Simulation summary

## magnesium mercury zinc telluride Mg2HgZnTe4 (Cm, monoclinic)
PET-OMat-S (machine-learned potential) results
cell volume V: 541.1 Å³
number of formula units Z: 2
volume per atom: 33.82 Å³

## GeSn2 (P3m1, trigonal)
PET-OMat-S (machine-learned potential) results
unit cell volume (12 atoms): 389.6 Å³
volume per atom: 32.47 Å³